Simulation summary

compound, space group, method, remark, energy relative to the C2/m structure [meV/atom]
scandium oxide Sc2O3, "R-3c, #167", TPSS, doubtful: it includes the strain energy of another functional's geometry, -42.97